Calculated properties

Q: What does r²SCAN give for Pt<sub>4</sub>Cu<sub>3</sub>Ga<sub>2</sub> intermetallic (space group #12)?
A: The energy of formation is -0.42 eV/atom.